Computed values

| Compound | Space group | Case | Method | Result | measured |
|---|---|---|---|---|---|
| LiAgCdSnTe2Se2 | C2 | temperature: 300 | Boltzmann equation in PET-MAD, on a structure that the potential relaxed and DFT didn't | MLIP-BTE ⟨κ_lat⟩ at room temperature 1.34 W/m·K; phonon thermal conductivity in the direction of highest conductivity at room temperature from Boltzmann transport calculations with an ML potential 1.48 W/m·K; MLIP-BTE phonon thermal conductivity at room temperature, minimised over all directions 1.21 W/m·K; max/min LTC anisotropy at room temperature (MLIP-BTE) 1.22; average isotopically pure lattice thermal conductivity at room temperature (BTE, machine-learning potential) 1.35 W/m·K; mean relative phonon linewidth at room temperature (BTE, machine-learning potential) 3.96 % | - |
| Li2Zn3Ge3O4N4 | P2221 | temperature: 300 | Boltzmann equation in PET-MAD, on a structure that the potential relaxed and DFT didn't | MLIP-BTE ⟨κ_lat⟩ at room temperature 21.29 W/m·K; average isotopically pure lattice thermal conductivity at room temperature (BTE, machine-learning potential) 23.38 W/m·K; mean relative phonon linewidth at room temperature (BTE, machine-learning potential) 0.62 %; off-diagonal fraction κOD/κL at room temperature (phonon Boltzmann transport, MLFF) 1.49 %; proportion of heat-carrying phonon scattering due to 4-phonon interactions at room temperature (Peierls-Boltzmann equation, machine-learning force field) 3.7 %; MFP below which phonons contribute 50% of κ_lat at room temperature (ML potential, BTE) 129.1 nm | - |
| GaP | F-43m | temperature: 300 | Boltzmann equation in PET-MAD, on a structure that the potential relaxed and DFT didn't | MLIP-BTE ⟨κ_lat⟩ at room temperature 88.66 W/m·K; phonon thermal conductivity in the direction of highest conductivity at room temperature from Boltzmann transport calculations with an ML potential 88.66 W/m·K; MLIP-BTE phonon thermal conductivity at room temperature, minimised over all directions 88.66 W/m·K; max/min LTC anisotropy at room temperature (MLIP-BTE) 1.00; average isotopically pure lattice thermal conductivity at room temperature (BTE, machine-learning potential) 96.51 W/m·K; mean relative phonon linewidth at room temperature (BTE, machine-learning potential) 0.58 % | thermal conductivity = 0.8 W/(cm K) |
| BaSeS | Ima2 | temperature: 300 | Boltzmann equation in PET-MAD, on a structure that the potential relaxed and DFT didn't | MLIP-BTE ⟨κ_lat⟩ at room temperature 2.40 W/m·K; phonon thermal conductivity in the direction of highest conductivity at room temperature from Boltzmann transport calculations with an ML potential 2.51 W/m·K; MLIP-BTE phonon thermal conductivity at room temperature, minimised over all directions 2.29 W/m·K; max/min LTC anisotropy at room temperature (MLIP-BTE) 1.10; average isotopically pure lattice thermal conductivity at room temperature (BTE, machine-learning potential) 2.42 W/m·K; mean relative phonon linewidth at room temperature (BTE, machine-learning potential) 3.09 % | - |